Calculated properties

vacancy-ordered double perovskite rubidium hexachlorotitanate(IV); DFT-PBEsol; conventional cell volume (36 atoms) 971.9 Å³; volume per atom 27.00 Å³
Na4VO4F in No. 9; DFT-PBE; conventional cell volume 620.8 Å³; number of atoms in the cell 40